Formula, Symmetry, System, Functional, Result
RbLiMnCl4, P21/m, -, r2SCAN+U+rVV10, splitting between the top valence band and the next same-spin band 0.11 eV
(110)-oriented Ca₅Au₄In surface, P4/mmm, 10.1 Å thick film, GGA-PBEsol, E_vac − EF 2.95 eV
Mg₆Ag₅Bi, Immm, -, r2SCAN meta-GGA, reflectance at 450 nm 74 %; reflectance at 550 nm 77 %; reflectance at 633 nm 77 %; reflectance at 650 nm 77 %
BaAu2GeSe4, I222, "(011) surface, ending in half a plane of Ba over Se, from the bulk band edges", HSE06 hybrid DFT, surface EA 2.78 eV
InAl₄Sb₅, Imm2, -, "strained cells' levels (r2SCAN, without spin-orbit coupling)", deformation potential constant for holes 3.3 eV
Ti₃Mo₂Cu, P4/mmm, -, GGA-PBEsol, mean atomic volume 14.9 Å^3/atom
alpha-PbO2-type SnO₂, Pbcn, nitrogen replacing oxygen, HSE06 hybrid DFT, transition level ε(+2/+3) measured from the VBM 0.79 eV; transition level ε(+2/+3) measured down from the CBM 2.34 eV; acceptor ionization energy (-1/0) 2.84 eV; transition level ε(-1/0) measured down from the CBM 0.29 eV
SnO, P212121, -, r2SCAN shifted to the HSE06 gap, theoretical E_onset − Eg 0.35 eV; direct absorption coefficient at 589 nm 9.8 per μm; ideal solar cell efficiency for a 0.5 μm thick absorber with direct absorption only 24.2 %
VPd₅Pt₆, Immm, -, r2SCAN meta-GGA, site-resolved magnetic moment (V) 0.62 Bohr magnetons
YMoO3, Pnma, at 300 K, r2SCAN+U, κL ∥ a (within one 100 nm grain) 1.9 W/m·K; κL along b in a single 100 nm grain 1.8 W/m·K; grain-interior phonon thermal conductivity parallel to c at 100 nm grain size 1.6 W/m·K
TlBa2Nb3O10, P4/mmm, -, r2SCAN meta-GGA, energy above the convex hull 17 meV/atom; cohesion energy 6.27 eV/atom; theoretical density 6.23 g/cm3; DFT+SOC formation energy -2.887 eV/atom
Sc₂RuP, Amm2, -, r2SCAN meta-GGA, bulk modulus 120 GPa
NaAg3Li2Sb2, P3m1, -, HSE06 hybrid DFT, formation energy per atom -0.33 eV/atom
RuRh₄, R-3m, -, r2SCAN meta-GGA, theoretical density 12.45 g/cm3; energy relative to competing phases 18 meV/atom; cohesion energy 5.60 eV/atom; electronic density of states at the Fermi level N(EF) 1.16 per eV per atom
monoclinic Pb₃(PO₄)₂, C2/c, -, r2SCAN+rVV10 shifted to the HSE06 gap, energy at which direct absorption first reaches 1 per micrometre 5.04 eV; theoretical E_onset − Eg 0.22 eV; energy at which direct absorption first reaches 10 per micrometre 5.67 eV; direct absorption coefficient at 589 nm 0.00 per μm; ideal solar cell efficiency for a 0.5 μm thick absorber with direct absorption only 0.0 %
CeCrB₄, Pbam, -, r2SCAN meta-GGA, maximum spin moment within an atomic sphere 1.61 Bohr magnetons; energy difference E_non-AM − EAM between the most stable non-altermagnetic and altermagnetic orders -10 meV per magnetic atom
Sr₂CN₂F₂, P-3m1, "uniaxial ε_[1-100] = +1%, ε⊥ = 0", HSE06+BSE, binding energy of the lowest Q = 0 exciton 1.335 eV; refractive index at λ = 589 nm from the Bethe–Salpeter equation 1.675
La2Mg6Ga3, P-62m, -, r2SCAN meta-GGA, imaginary part of the dielectric constant due to interband transitions at 3 eV 13; imaginary part of the dielectric constant due to interband transitions at 5 eV 4.5
CaCu₂Se₂, P-3m1, -, vdW-DF-C09, theoretical band-gap energy 0.95 eV
Ba₂V₂F₁₁, P3₂, -, r2SCAN+U, average Bader volume of Ba 24.9 Å^3; average Bader volume of V 7.3 Å^3; average Bader volume of F 15.2 Å^3
ThCu2In, P63/mmc, -, r2SCAN meta-GGA, imaginary part of the dielectric constant due to interband transitions at 0.5 eV 35; imaginary part of the dielectric constant due to interband transitions at 0.75 eV 34; imaginary part of the dielectric constant due to interband transitions at 1 eV 39; imaginary part of the dielectric constant due to interband transitions at 1.25 eV 35; imaginary part of the dielectric constant due to interband transitions at 1.5 eV 33; imaginary part of the dielectric constant due to interband transitions at 2 eV 21
Al₂SbP, I-42d, holes in the valence band, r2SCAN + SOC, maximum power factor per unit relaxation time (PF/τ) for Seebeck magnitudes ≥ 100 μV/K at 300 K 11 ×10¹⁰ W/(m K² s)
211 MAX phase V₂AlC, -, (11-20) in-plane biaxial strain of -1.5%, HISS, density of states within about 0.2 eV of the Fermi energy 0.363 states/eV per atom; elastic strain energy 5.244 meV/atom; average of the two in-plane principal stresses (tension taken as positive) -5.805 GPa
YRu₃AlSn, P6₃/mmc, -, r2SCAN meta-GGA, density of states within about 0.4 eV of the Fermi energy 1.046 states/eV per atom; energy relative to the ordered P-6m2 structure 21.77 meV/atom